First-principles data

compound; symmetry; functional; remark; result
La₂Pd₂Cu; Immm, No. 71; PBEsol; -; "cell volume V 214.4 Å³; number of atoms in the cell 10; volume per atom 21.44 Å³"
YTa₃O₆; P-62m, No. 189; r2SCAN; -; "cell volume V 127.1 Å³; number of atoms in the cell 10; volume per atom 12.71 Å³"
Hf5Zn2Al; Fmmm; r2SCAN+rVV10; -; "cell volume V (32 atoms) 600.9 Å³; volume per atom 18.78 Å³"
Mg2Rh3Si; Cmmm; r2SCAN; -; "cell volume V 330.5 Å³; number of atoms in the cell 24"
ZnAl₂CGe; P3m1, No. 156; PBE; doubtful; "cell volume V 86.26 Å³; number of formula units Z 1"
Zr2AuAl2; C2/m; r2SCAN; -; "cell volume V 383.2 Å³; number of atoms in the cell 20; volume per atom 19.16 Å³"
SnSi₂O₆; C222, No. 21; PBEsol; -; "cell volume V 294.3 Å³; number of atoms in the cell 18"
Co₂(TeO₃)Br₂; Pccn, No. 56; r2SCAN+U+rVV10; -; cell volume V (Z = 8) 1273 Å³
Al3BP4; Amm2; r2SCAN+D3(BJ); -; "cell volume V 289.2 Å³; number of atoms in the cell 16; volume per atom 18.08 Å³"
ZrPdCuIn; P42/mmc; PBEsol; -; cell volume V (Z = 2) 134.0 Å³
Zr₆C₃N₂; C2/m, No. 12; PBEsol; -; cell volume V (22 atoms) 297.6 Å³
Mn₄ZnAl; Cmmm, No. 65; PBEsol; -; "cell volume V 135.0 Å³; number of atoms in the cell 12"
Cr3Si-type Ta₃Si; -; MACE-MPA-0 (machine-learned potential); -; "cell volume V (8 atoms) 129.8 Å³; volume per atom 16.23 Å³"
HTaO₃; R-3c, No. 167; PBE; -; cell volume V (hexagonal axes, 30 atoms) 274.4 Å³
Pd₃Si₄; C2/m, No. 12; PET-OMat-S (machine-learned potential); -; "cell volume V 223.2 Å³; number of formula units Z 2; volume per atom 15.94 Å³"
Cs2SnGeI6; Fm-3m; r2SCAN; -; "cell volume V 1795 Å³; number of formula units Z 4"
AgHS; Ama2, No. 40; HSE06; doubtful: it relaxed to a cell whose proportions differ from the given one's by over 8%; "cell volume V 223.0 Å³; number of atoms in the cell 12"
VIr3; Pmmn; LDA; -; cell volume V (Z = 2) 108.1 Å³
W2RhAg; P4/mmm; PBEsol; -; "cell volume V 60.37 Å³; number of formula units Z 1"
BaMgGe; P4/nmm, No. 129; r2SCAN; -; "cell volume V 172.7 Å³; number of atoms in the cell 6"
Y₃NbO₇; Cmcm, No. 63; B3LYP; -; cell volume V (Z = 4) 588.8 Å³
Li₄OBr₂; I4/mmm, No. 139; PET-OMat-S (machine-learned potential); -; "cell volume V 215.0 Å³; number of atoms in the cell 14"
BaPtAs₂; Cmcm, No. 63; r2SCAN+rVV10; -; "cell volume V 370.4 Å³; number of formula units Z 4"
MgTi₃C; Pm-3m, No. 221; WC; -; "cell volume V (Z = 1) 75.25 Å³; volume per atom 15.05 Å³"
langbeinite-type Cs₂Mg₂Mo₃O₁₂; -; r2SCAN; -; "cell volume V (76 atoms) 1287 Å³; volume per atom 16.93 Å³"
Al₆NP₅; Pmm2, No. 25; LDA; -; "cell volume V (12 atoms) 216.0 Å³; volume per atom 18.00 Å³"
Ag₂CuSn; Pmm2, No. 25; PBEsol; -; cell volume V (Z = 2) 134.5 Å³
VGe₂; P6₂22, No. 180; LDA; -; "cell volume V 124.7 Å³; number of formula units Z 3; volume per atom 13.86 Å³"
Zr₂Ir; Pnma, No. 62; r2SCAN; -; cell volume V (Z = 4) 246.4 Å³
BiSbTe₃; R3m, No. 160; PET-OMat-S+D3(BJ) (machine-learned potential); -; "cell volume V (hexagonal axes) 493.3 Å³; number of atoms in the cell 15"
Ca2Nd2FeNb3O14; P2/c; r2SCAN+U; -; cell volume V (44 atoms) 567.6 Å³
CuAlSe₂; P4₂/m, No. 84; r2SCAN+D3(BJ)-ATM; -; "cell volume V (Z = 2) 201.2 Å³; volume per atom 25.15 Å³"